Simulation summary

AgGa5Se8 in P-42m | r²SCAN+rVV10 | conventional cell volume (Z = 1): 342.4 Å³
Sr3AgBi3 in C2/m | r²SCAN+rVV10 | conventional cell volume: 931.3 Å³ | number of formula units Z: 4